Calculations on the HKMG stack (NbN gate, 2.5 nm HfO2 HK, 0.4 nm SiO2 IL, O plane containing 3 N) with PBEsol interface line-up with HSE06 oxide band edges yield an effective work function of 4.35 eV.